Simulation summary

- trigonal Y₂Au₂GeSi [P3m1, #156]: DFT-r2SCAN Au–Si nearest-neighbor distance 2.53 angstrom, Au–Ge nearest-neighbor distance 2.55 angstrom, Y–Ge nearest-neighbor distance 3.00 angstrom, Y–Si nearest-neighbor distance 3.03 angstrom
- orthorhombic Sc₁₄MgZr [Amm2, #38]: DFT-r2SCAN mean atoms-in-molecules (AIM) charge on Sc 0.33 e, mean atoms-in-molecules (AIM) charge on Mg -1.01 e, mean atoms-in-molecules (AIM) charge on Zr -3.15 e
- monoclinic Nd(SO₄)(OH) [P2₁/c, #14], nitrogen-on-oxygen substitution (N_O), 4e Wyckoff site, (x, y, z) = (0.2, 0.07, 0.95): DFT-HSE06 (remark: 4f levels left out) E(0/-1) - E_VBM 2.77 eV, E_CBM - E(0/-1) 4.61 eV
- hexagonal ScNi₃Si₂ [P6/mmm, #191], at the lattice parameters of YNi₃Si₂: BEEF-vdW magnetization M 0.00 μ_B/atom
- GdSb [Fm-3m]: r2SCAN+rVV10 volume dependence of the magnetic moment, ∂ln m/∂ln V 0.02, bulk modulus 63.1 GPa
- Sc2C [P-3m1], neutral C vacancy, C-rich: DFT-r2SCAN formation energy before geometry optimization 1.99 eV, change in net magnetic moment 0.5 μ_B
- cubic ordered AlSb₀.₇₅As₀.₂₅ [P4̄3m, #215], vanadium-on-aluminum substitution: the study of a defect (r2SCAN+rVV10, against HSE06's band edges) ΔHf of the defect at EF = E_VBM + Eg/2 in its most favorable growth limit 1.47 eV
- Pd3Sb [I4/mmm]: DFT-r2SCAN DOS(EF) (with SOC) 0.26 per eV per atom
- La2Rh4AgSb3 [P-4m2]: DFT-r2SCAN reflectance (λ = 450 nm) 48 %, reflectance (λ = 550 nm) 49 %, reflectance (λ = 633 nm) 45 %, reflectance (λ = 650 nm) 46 %
- CuAu3Sb8 [C2/m]: DFT-PBEsol V/N 25.0 Å3/atom
- monoclinic NaMn(AsO₄)(CO₃) [P2₁, #4]: r2SCAN+U effective mass of holes at 24° to the bc-plane normal 7.9 m_e, hole eff. mass (5° from [101]) 16 m_e, hole effective mass along b 36 m_e
- rhombohedral Pd₃AuBi₈ [R3̄, #148]: r2SCAN+rVV10 resistivity–mean free path product along the worst axis 21.0 ×10⁻¹⁶ Ω m²
- hcp Re [P63/mmc]: DFT-r2SCAN C11 653 GPa, C12 290 GPa, C13 224 GPa, C33 710 GPa, C44 157 GPa [experiment: C11 = 617.73 GPa (hcp, single crystal, 298 K, adiabatic), C12 = 270 GPa (single crystal, 298 K), C13 = 207.8 GPa (hexagonal, single crystal, 298 K), C33 = 683.5 GPa (hexagonal, single crystal, 298 K), C44 = 162.5 GPa (single crystal, 298 K, adiabatic)]
- rhombohedral Zn₅S₂SeTe₂ [R3m, #160], uniaxial ε_[11̄00] = +1.5%, ε⊥ = 0: Stillinger-Weber (force field) softest optical mode frequency at q = 0 (negative if unstable) 41.26 cm^-1
- HfPtAl [P-62c]: DFT-r2SCAN small-sphere absorption in water over the 400–700 nm range 13 μm²/μm³, small-sphere absorption in water over the 700–1350 nm range 3.5 μm²/μm³
- orthorhombic La₄SbP₂ [Cmcm, #63]: r2SCAN+rVV10 theoretical SOC-corrected band gap 0.00 eV